First-principles data

With r²SCAN+D4, we obtain for As2 In4 P1 Sb1 (P-4m2, tetragonal) a cell volume of 232.3 Å³ and a number of atoms in the cell of 8.
Calculations on CoRu2Ni2 (I4mm) with DFT (PBEsol) yield a cell volume (10 atoms) of 116.0 Å³ and a volume per atom of 11.60 Å³.
Calculations on Sr3RuFe2O9 (P4/mmm) with DFT (PBEsol) (remark: doubtful) yield a cell volume (15 atoms) of 169.9 Å³ and a volume per atom of 11.33 Å³.
With revPBE+D3(BJ), we obtain for dhcp Al (P63/mmc) a unit cell volume of 61.98 Å³ and a number of atoms in the cell of 4.
Calculations on Cd1 Hg1 S1 Te1 (Cm, monoclinic) with DFT (r2SCAN) yield a volume of the conventional unit cell of 483.7 Å³ and a number of formula units Z of 4.
Calculations on SbSeBr (Cmc21) with BEEF-vdW yield a cell volume V (Z = 4) of 401.1 Å³.
Calculations on Tl3Fe2S4 (Pnma) with DFT (r2SCAN) yield a volume of the conventional unit cell of 905.4 Å³, a number of atoms in the cell of 36 and a volume per atom of 25.15 Å³.
With DFT (r2SCAN), we obtain for NaMoTe2 (R-3m) a volume of the conventional unit cell (hexagonal axes, 12 atoms) of 328.1 Å³.
With HISS+SOC, we obtain for NiAs-type PtSn (P63/mmc) a volume of the conventional unit cell (Z = 2) of 79.49 Å³.
With MACE-MPA-0 (machine-learned potential), we obtain for Fe6CoPt5 (P4/mmm) a cell volume V (Z = 1) of 164.1 Å³ and a volume per atom of 13.67 Å³.
With PET-OMat-S (machine-learned potential), we obtain for Fe7 Pb1 (I4/mmm, tetragonal) a volume of the conventional unit cell of 209.0 Å³ and a number of formula units Z of 2.
With r²SCANh, we obtain for Ca1 N2 Sr1 Zn1 (I4mm, tetragonal) a conventional cell volume (10 atoms) of 175.4 Å³.